Simulation summary

r2SCAN gives B3AlP3As (Amm2) (under 1.5 GPa pressure) a lowest Γ-point phonon frequency excluding acoustic modes (imaginary reported as negative) of 80.31 1/cm.

PET-OMat-S (machine-learned potential) gives ordered In0.25Ga0.75P (Pm) a lowest Γ-point phonon frequency excluding acoustic modes (imaginary reported as negative) of 56.20 1/cm.

PBEsol predicts that NiCo2Sn2 (P-6m2) (remark: not the ground state) has a lowest Γ-point phonon frequency excluding acoustic modes (imaginary reported as negative) of 76.51 1/cm.

r2SCAN gives MoPd4 (R-3m) (+1.5% biaxial strain in the (0001) plane, other dimensions held) a lowest Γ-point phonon frequency excluding acoustic modes (imaginary reported as negative) of 52.41 1/cm.

PET-MAD-S 1.6 (machine-learned potential) predicts that KGaPo2 (I4/mcm) has a lowest Γ-point phonon frequency excluding acoustic modes (imaginary reported as negative) of 39.21 1/cm.

HSE06 gives AcSCl (F-43m) (+1% biaxial strain parallel to (111)) a lowest Γ-point phonon frequency excluding acoustic modes (imaginary reported as negative) of 145.7 1/cm.

HISS gives MoC (Cmcm) (on the lattice of MoB) a lowest Γ-point phonon frequency excluding acoustic modes (imaginary reported as negative) of 146.5 1/cm.

PBEsol predicts that CsClF6 (R-3) (-0.8% biaxial strain in the (0001) plane) (remark: doubtful: two programs disagree under PBEsol) has a lowest Γ-point phonon frequency excluding acoustic modes (imaginary reported as negative) of 45.05 1/cm.

PBEsol predicts that RuCd2 (P4/mmm) has a lowest Γ-point phonon frequency excluding acoustic modes (imaginary reported as negative) of 67.70 1/cm.

PET-MAD-S 1.6+D3(BJ) (machine-learned potential) gives BSi2As (I-42d) (+1.5% biaxial strain parallel to (001), zero out-of-plane strain) a lowest Γ-point phonon frequency excluding acoustic modes (imaginary reported as negative) of 156.2 1/cm.

PBEsol gives BaCaLa2Ir (P4/mmm) a lowest Γ-point phonon frequency excluding acoustic modes (imaginary reported as negative) of 41.03 1/cm.

PBEsol predicts that Ti2CuSn (P4/mmm) has a lowest Γ-point phonon frequency excluding acoustic modes (imaginary reported as negative) of 132.2 1/cm.

PET-OMat-S (machine-learned potential) predicts that Li2ZnSi (F-43m) has a lowest Γ-point phonon frequency excluding acoustic modes (imaginary reported as negative) of 210.9 1/cm, an average lattice thermal conductivity at room temperature of 3.274 W m-1 K-1 and a κl,avg (300 K, no isotope scattering) of 3.322 W m-1 K-1.

HSE06 predicts that chalcopyrite AgInTe2 (under 0.5 GPa pressure) has a lowest Γ-point phonon frequency excluding acoustic modes (imaginary reported as negative) of 31.01 1/cm.

PET-OMat-S (machine-learned potential) gives Zr2N (I41/amd) (+3% biaxial strain in the (001) plane) a lowest Γ-point phonon frequency excluding acoustic modes (imaginary reported as negative) of 149.3 1/cm.

HSE06+D3 gives AuC4N3 (Ima2) a lowest Γ-point phonon frequency excluding acoustic modes (imaginary reported as negative) of -108.6 1/cm.

r2SCAN predicts that In5N2P2Sb (R3m) has a lowest Γ-point phonon frequency excluding acoustic modes (imaginary reported as negative) of 25.30 1/cm.

PBEsol gives NaScAs2O7 (C2) a lowest Γ-point phonon frequency excluding acoustic modes (imaginary reported as negative) of 30.75 1/cm, an average high-frequency dielectric constant of 3.400 and an orientationally averaged refractive index in the long-wavelength limit of 1.844.

r2SCAN predicts that Ra4SrO5 (I4/m) has a lowest Γ-point phonon frequency excluding acoustic modes (imaginary reported as negative) of -64.38 1/cm, an average high-frequency dielectric constant of 3.922, an orientationally averaged refractive index in the long-wavelength limit of 1.980 and a birefringence Δn (ne − no) of 0.004.

MACE-MPA-0 (machine-learned potential) predicts that RuRhGaGe (F-43m) has a lowest Γ-point phonon frequency excluding acoustic modes (imaginary reported as negative) of 160.2 1/cm.

rev-vdW-DF2 predicts that LiGeBiSe3 (P3m1) has a lowest Γ-point phonon frequency excluding acoustic modes (imaginary reported as negative) of 54.91 1/cm.

rVV10 gives AsOF (Pna2_1) (remark: doubtful: it relaxed to a cell whose proportions differ from the given one's by over 8%) a lowest Γ-point phonon frequency excluding acoustic modes (imaginary reported as negative) of 54.71 1/cm.

PBEsol gives LiBaScSb2 (I-4m2) a lowest Γ-point phonon frequency excluding acoustic modes (imaginary reported as negative) of 69.01 1/cm.

r2SCAN gives CaCu4As2 (R-3m) (+4.5% shear strain between [0001] and [1-100]) a lowest Γ-point phonon frequency excluding acoustic modes (imaginary reported as negative) of 62.67 1/cm.

HSE06+D3 predicts that LaHF2 (R3m) has a lowest Γ-point phonon frequency excluding acoustic modes (imaginary reported as negative) of 178.9 1/cm.

PBEsol predicts that BeMgSn2As4 (I-42m) has a lowest Γ-point phonon frequency excluding acoustic modes (imaginary reported as negative) of 68.22 1/cm.

r2SCAN gives KAuC2 (P4_2/mmc) (-2.4% biaxial strain parallel to (001)) a lowest Γ-point phonon frequency excluding acoustic modes (imaginary reported as negative) of 25.54 1/cm, an average high-frequency dielectric constant of 4.227, an orientationally averaged refractive index in the long-wavelength limit of 2.056 and a birefringence Δn (ne − no) of -0.468.

PBEsol gives Cd2AsCl (R3m) a lowest Γ-point phonon frequency excluding acoustic modes (imaginary reported as negative) of 27.72 1/cm.

HSE06 predicts that ordered Cd0.5Hg0.5S (R3m) (under 6 GPa pressure) has a lowest Γ-point phonon frequency excluding acoustic modes (imaginary reported as negative) of 17.16 1/cm.

r2SCAN predicts that ordered CsLi2P0.5Sb0.5 (Pmm2) has a lowest Γ-point phonon frequency excluding acoustic modes (imaginary reported as negative) of 27.18 1/cm.

SevenNet-0 (machine-learned potential) gives wolframite NiWO4 (remark: not the ground state) a lowest Γ-point phonon frequency excluding acoustic modes (imaginary reported as negative) of 92.64 1/cm.

MACE-MPA-0 (machine-learned potential) gives Hf2FePb (Cmcm) a lowest Γ-point phonon frequency excluding acoustic modes (imaginary reported as negative) of 34.76 1/cm.